Calculated properties

At the r2SCAN+rVV10 with HSE06 band edges level, As on Ge's site in Ge4Se3S [P-1] (site 2i at 0.24 0.87 0.38, in the growth that favours it most) shows an E_f(q = +1, E_F = E_VBM) of 0.34 eV, an E_f(q = 0, E_F = E_VBM) of 1.34 eV and an E_f(q = -1, E_F = E_VBM) of 2.06 eV. At the r2SCAN with spin–orbit coupling level, TaCoRuAl [F-43m] shows an orbital moment of Co for c-axis magnetisation of 0.056 μ_B, an orbital moment of Ru for c-axis magnetisation of 0.006 μ_B and an orbital magnetic moment of cobalt with spins along the a axis of 0.052 μ_B.